r2SCAN meta-GGA gives CaO (calcium oxide) in P6_3/mmc a vibrational free energy (50 K) of 56 meV/atom, a vibrational free energy (100 K) of 55 meV/atom, a vibrational free energy (200 K) of 46 meV/atom, a vibrational free energy (298 K) of 30 meV/atom, a vibrational free energy (600 K) of -60 meV/atom and a vibrational free energy (1000 K) of -236 meV/atom.
r²SCAN+U predicts that TiScFeO5 in P2_1/c has a largest atomic moment of 3.91 μB, a magnetisation of 0.00 T and a lead of parallel spins over the best other order of -119.2 meV per magnetic atom.
r2SCAN meta-GGA predicts that Zn3Cu2Ca3 in Cmcm has a plasma frequency of 3.69 eV, a rms Fermi velocity of 4.12 ×10⁵ m/s, a resistivity times mean free path of 16.6 ×10⁻¹⁶ Ω m², a lowest plasma frequency of 2.41 eV, a highest plasma frequency of 4.30 eV and a resistivity times mean free path along best axis of 12.4 ×10⁻¹⁶ Ω m².
r2SCAN meta-GGA predicts that Eu2GeB2O8 in Pbcn has a magnetisation of 0.99 T.
r2SCAN meta-GGA predicts that Zr2CSb in P63/mmc has an elastic constant (C11) of 186 GPa, an elastic constant (C12) of 127 GPa, an elastic constant (C13) of 106 GPa, an elastic constant (C33) of 243 GPa and an elastic constant (C44) of 107 GPa.
r2SCAN meta-GGA gives Zn3NiCa3 in C2/m an elastic constant (C44) of 24.4 GPa, an elastic constant (C55) of 16.9 GPa, an elastic constant (C66) of 19.1 GPa, an elastic constant (C15) of -0.5 GPa, an elastic constant (C25) of 5.5 GPa and an elastic constant (C35) of -3.9 GPa.
RPBE predicts that the (0001) IrCo2 surface in P-3m1 (slab: large) has an adsorption energy of H by RPBE of -0.087 eV.
r2SCAN meta-GGA gives Zn2Pd2Sc in C2/m a permittivity at 633 nm (ε1) of -5.5 and a permittivity at 633 nm (ε2) of 16.
r²SCAN+rVV10 with HSE06 band edges predicts that Fm-3m PbS(100) on F-43m InAs(100) has a valence offset (film less substrate) of -0.254 eV and a conduction offset (film less substrate) of -0.102 eV.
mTASK predicts that a 2D slab of ordered GeSe0.5Te0.5 (bilayer, parallel stacking, Se above subsurface Ge) (remark: doubtful) has an ionization potential of 2.78 eV.
r²SCAN+rVV10 predicts that C20H12ClFO2S in P-1 has an electrons per atom (filled shells, S 3p) of 2.7, a band centre from the valence band top (filled shells, S 3p) of -5.61 eV, an electrons per atom (filled shells, Cl 3p) of 5.1, a band centre from the valence band top (filled shells, Cl 3p) of -3.69 eV, an electrons per atom (filled shells, F 2p) of 5.3 and a band centre from the valence band top (filled shells, F 2p) of -6.39 eV.
r²SCAN+U gives Ti(SO3)2 (titanium(IV) sulfite) in P2_1/c a bulk modulus of 45 GPa.
r2SCAN meta-GGA gives Cu2Ag5 in C2/m a nearest neighbours (Cu–Cu) of 2.47 Å, a nearest neighbours (Cu–Ag) of 2.67 Å and a nearest neighbours (Ag–Ag) of 2.86 Å.
r2SCAN meta-GGA gives the (110) Bi2In3Ba surface in C2/m (10.6-Å-thick slab) a surface energy of 0.35 J/m².
r²SCAN+U+rVV10 gives VBrCl2 in P-1 a distance to the next valence band of its spin of 0.00 eV.
Experimentally, MnSe2 (P-3m1) has a saturation moment per atom of 1.3 μB (monolayer, film, approximate, MBE-grown on GaSe-seeded GaAs). r²SCAN with spin–orbit coupling gives MnSe2 (manganese diselenide) in R-3m a magnetic anisotropy constant of 0.97 MJ/m³, a magnetic anisotropy energy of 0.39 meV per magnetic atom, a magnetic anisotropy field of 4.5 T, a magnetic hardness parameter of 2.03, a bound on the energy product of 59 kJ/m³ and a spin magnetisation of 0.54 T.
r²SCAN+rVV10 gives amorphous Hf22.7La12.8O64.5 (remark: a learned potential made the glass; this method failed its lab check; its conductivities tend to be low) a Allen-Feldman thermal conductivity at 300 K of 0.783 W/(m K) and a thermal diffusivity at 300 K of 0.333 mm²/s.
r2SCAN meta-GGA predicts that Sc3C2 in R-3c has a plasma frequency of 2.30 eV, a rms Fermi velocity of 2.22 ×10⁵ m/s, a resistivity times mean free path of 22.4 ×10⁻¹⁶ Ω m², a lowest plasma frequency of 1.64 eV, a highest plasma frequency of 3.24 eV and a resistivity times mean free path along best axis of 12.6 ×10⁻¹⁶ Ω m².
HSE06 hybrid DFT gives a substitutional P impurity at the As site in K3BAs2 in C2/c (1/8 substitution) a calculated widest gap near the Fermi level of 2.016 eV and a calculated gap between filled and empty levels of 2.016 eV.
DFT (PBEsol) predicts that YTiF6 in Fm-3m (+1% biaxial strain in the (110) plane) has a net moment of 0.12 μB per atom.
r²SCAN+rVV10 predicts that the LuVO4(100)/V2O5(001) interface has a work of separation of 0.50 J/m², a shortest distance across of 2.42 Å and an interface dipole of 0.48 eV.
r2SCAN meta-GGA gives Au8Pt4Y in I4/mmm an energy of formation of -0.25 eV per atom.
DFT (PBEsol) predicts that BaPdGe3 in I4mm (-2% uniaxial strain along [110]) has a lowest optical phonon at the zone centre (negative if imaginary) of 98.48 cm⁻¹.
PBEsol+SOC predicts that SnNbTiHf in P4mm (under biaxial strain of +0.8% in the (001) plane) has a volume of 19.1 Å³ per atom.